DFT results

Formula	Space group	Functional	Result
ZnCdO2	P-4m2	r2SCAN	cell volume V (4 atoms) 55.44 Å³; volume per atom 13.86 Å³
half-Heusler LiMgSb	F-43m	HSE06	cell volume V 287.5 Å³; number of formula units Z 4
K5NaS3	P-62m	vdW-DF2	cell volume V 299.8 Å³; number of formula units Z 1; volume per atom 33.31 Å³
Cu2La2O5	Pbam	r²SCAN+U	cell volume V (Z = 4) 456.1 Å³
calcium hydride iodide	P4/nmm	r²SCAN+rVV10	cell volume V 140.5 Å³; number of atoms in the cell 6; volume per atom 23.42 Å³
Na5HClF3	Cm	r2SCAN	cell volume V 289.8 Å³; number of atoms in the cell 20
antiperovskite Sr3NBi	-	LDA	cell volume V 133.2 Å³; number of formula units Z 1
In3Rh3Nb3Li2Na	Imm2	PBEsol	cell volume V (24 atoms) 380.7 Å³; volume per atom 15.86 Å³
GdFeO3-type VYO3	-	r2SCAN	cell volume V 224.5 Å³; number of atoms in the cell 20; volume per atom 11.22 Å³
MgCuTmS3	R3m	r²SCAN+rVV10	cell volume V (hexagonal axes) 366.7 Å³; number of formula units Z 3
GaCa2Sr	P4/mmm	HSE12s	cell volume V (Z = 1) 148.7 Å³; volume per atom 37.18 Å³
calcium gadolinium aluminate	I4mm	r2SCAN	cell volume V (Z = 2) 159.0 Å³; volume per atom 11.36 Å³
AlCuRh2	P4/mmm	PBEsol	cell volume V 51.20 Å³; number of atoms in the cell 4
ZnP6ON10	C2/m	r²SCAN+rVV10	cell volume V (Z = 2) 367.6 Å³
Ni2Mg5NaO8	C2/m	r²SCAN+U	cell volume V (32 atoms) 299.2 Å³
spinel LiTi2O4	Fd-3m	PBEsol	cell volume V 582.4 Å³; number of formula units Z 8
TaCuNa2Se4	Fddd	HSE06	cell volume V 1738 Å³; number of formula units Z 8
AlGaP2	R3m	SevenNet-0 (machine-learned potential)	cell volume V (hexagonal axes) 250.4 Å³; number of formula units Z 3
Y2CaBaO8	Cm	PBEsol	cell volume V 347.5 Å³; number of formula units Z 2
Ru3Ta	Pm-3m	r²SCAN+rVV10	cell volume V 57.94 Å³; number of atoms in the cell 4; volume per atom 14.49 Å³
TiRb2Cl5	P4/mmm	MACE-MPA-0 (machine-learned potential)	cell volume V 256.3 Å³; number of formula units Z 1
ZnCd2MgTe4	P-4m2	r2SCAN	cell volume V 264.9 Å³; number of atoms in the cell 8
TiHfS4	I41/amd	PBE	cell volume V 534.5 Å³; number of formula units Z 4
RhSbS4	C2/m	r²SCAN+rVV10	cell volume V (Z = 2) 249.1 Å³